Calculated properties

We ran r2SCAN+rVV10 on Mg2CdTeSe2 (Cmc21) and found that its vibrational free energy F_vib at T = 50 K is 28 meV/atom, its vibrational free energy F_vib at T = 100 K is 23 meV/atom, its vibrational free energy F_vib at T = 200 K is 0.0 meV/atom, its vibrational free energy F_vib at T = 298 K is -34 meV/atom, its vibrational free energy F_vib at T = 600 K is -181 meV/atom and its vibrational free energy F_vib at T = 1000 K is -435 meV/atom.
When KCu2VBr8 (P-1) is calculated with r2SCAN+rVV10, the density-of-states mass of conduction electrons is 4.8 m₀, the conduction-band effective DOS at 300 K is 2.7e+20 cm^-3, the energy difference from the first conduction band to the next with the same spin is 0.01 eV, the hole effective mass m_p* is 7.5 m₀, the valence-band density-of-states effective mass is 5.4 m₀ and the effective DOS N_v (T = 300 K) is 3.2e+20 cm^-3.
We ran RPA+ on HSE06's orbitals on migration of the chlorine interstitial in wurtzite AlN (+1 charge state) (remark: this method missed its lab check) and found that its migration barrier in all three dimensions is 1.57 eV.
When La9In2Al (P4/mmm) is calculated with r²SCAN, the volume is 32.2 Å3/atom.
When K2Zn3Te4 (Ibam) is calculated with an optimally tuned hybrid (PBE-based, with a spin-orbit correction), the calculated direct–fundamental bandgap difference (optimally tuned hybrid functional) is 0.00 eV.
We ran r2SCAN+rVV10 on Gd2SiAt2 (P-3m1) and found that its absolute local spin moment on Gd including SOC is 7.04 Bohr magnetons.
When the Y4CN(011) surface (Imma) (terminated by 3 Y, with Y beneath) is calculated with r²SCAN, the workfunction is 3.87 eV.
When the Sn5O6(100) surface (P21/c) is calculated with r2SCAN+rVV10, the γ_surf is 0.21 J/m2.